Computed values

Al2Co in P-3m1, No. 164 was studied in MACE-MPA-0 (machine-learned potential), where its cell volume equals 40.56 Å³ and its number of atoms in the cell equals 3.
CuTi6Hf6C4N6 in Pm, No. 6 was studied in r²SCAN, where its cell volume equals 272.6 Å³, its number of formula units Z equals 1 and its volume per atom equals 11.85 Å³.
Within OFR2, SnCu3 in P63/mmc, No. 194 is found to have a cell volume of 111.3 Å³ and a number of atoms in the cell of 8.
Within r²SCAN, GaAgHf4 in I422, No. 97 is found to have a cell volume of 240.8 Å³ and a number of atoms in the cell of 12.
Nb2ZnLaO7Cl in P4/mmm, No. 123 was studied in PET-OMat-S (machine-learned potential), where its cell volume (Z = 1) equals 184.0 Å³.
Mn5Ge in P-62m, No. 189 was studied in MACE-MPA-0 (machine-learned potential), where its cell volume (Z = 1) equals 68.09 Å³.
Within rev-vdW-DF2, BiSn2Sb3Te8 in Pm, No. 6 is found to have a cell volume of 462.7 Å³ and a number of atoms in the cell of 14.
Sn2MoS3Se3 in P3m1, No. 156 was studied in rev-vdW-DF2, where its cell volume equals 203.1 Å³, its number of atoms in the cell equals 9 and its volume per atom equals 22.57 Å³.
Within PET-OMAD-S (machine-learned potential), ZnHg5S5Se in P2, No. 3 is found to have a cell volume (Z = 1) of 296.2 Å³.
Within PET-OMat-S (machine-learned potential), NiIrZrMg in F-43m, No. 216 is found to have a cell volume (Z = 4) of 256.5 Å³.
ZrC2 in P6/mmm was studied in GGA-PBEsol, where its cell volume (Z = 1) equals 28.18 Å³ and its volume per atom equals 9.394 Å³.
alpha-PbO2-type MnF2 was studied in r2SCAN+U, where its cell volume (Z = 4) equals 154.7 Å³.
Within PET-OMat-S (machine-learned potential), Cs2Li4ReO6 in P-3m1 is found to have a cell volume of 177.6 Å³ and a number of formula units Z of 1.
Within MACE-MPA-0 (machine-learned potential), AlBAs2 in R3m, No. 160 is found to have a cell volume (hexagonal axes) of 227.3 Å³, a number of atoms in the cell of 12 and a volume per atom of 18.94 Å³.
Within r2SCAN+D3, Hf18Te17 in P4mm, No. 99 is found to have a cell volume (35 atoms) of 887.2 Å³.
CrB-type YSi was studied in r²SCAN, where its cell volume equals 173.8 Å³, its number of formula units Z equals 4 and its volume per atom equals 21.72 Å³.